First-principles data

Task: estimate the DFT-r2SCAN result for NpCrTl2O8 (Cmmm, orthorhombic).
Answer: first-neighbor distance r(Cr–O) 1.85 Å, first-neighbor distance r(Np–O) 2.03 Å and first-neighbor distance r(Tl–O) 2.21 Å

Task: estimate the DFT-r2SCAN result for TiSrSi2O7 (Cmcm, orthorhombic).
Answer: first-neighbor distance r(Si–O) 1.59 Å, first-neighbor distance r(Ti–O) 1.66 Å and first-neighbor distance r(Sr–O) 2.66 Å

Task: estimate the DFT-r2SCAN result for OsMgSrO6 (P312, trigonal).
Answer: first-neighbor distance r(Os–O) 1.85 Å, first-neighbor distance r(Mg–O) 2.05 Å and first-neighbor distance r(Sr–O) 2.52 Å

Q: What does r²SCAN+rVV10 give for CdZnTe2 (Cm)?
A: The first-neighbor distance r(Zn–Te) is 2.63 Å and the first-neighbor distance r(Cd–Te) is 2.79 Å.

Q: What does DFT-r2SCAN give for Cs4Au3 (I-43d)?
A: The first-neighbor distance r(Cs–Au) is 3.62 Å.

Q: What does DFT-r2SCAN give for YCuAu4Ga2 (R-3m)?
A: The first-neighbor distance r(Au–Ga) is 2.63 Å, the first-neighbor distance r(Cu–Au) is 2.67 Å and the first-neighbor distance r(Y–Au) is 3.02 Å.

Q: What does DFT-r2SCAN give for VMgBiO5 (P21/c, monoclinic)?
A: The first-neighbor distance r(V–O) is 1.68 Å, the first-neighbor distance r(Mg–O) is 2.03 Å and the first-neighbor distance r(Bi–O) is 2.14 Å.

Task: estimate the DFT-r2SCAN result for In6Tb11Ge4 (I4/mmm, tetragonal).
Answer: first-neighbor distance r(Tb–Ge) 2.82 Å, shortest In–In bond length 2.95 Å and first-neighbor distance r(Tb–In) 3.09 Å